DFT results

trigonal BeCl<sub>2</sub> in P-3m1 | PBE+D3(BJ) | cell volume V (Z = 1) 51.80 Å³
monoclinic Ag<sub>3</sub>Cd<sub>2</sub>SbO<sub>6</sub> in C2/m | PBEsol | cell volume (Z = 2) 356.8 Å³ | volume per atom 14.87 Å³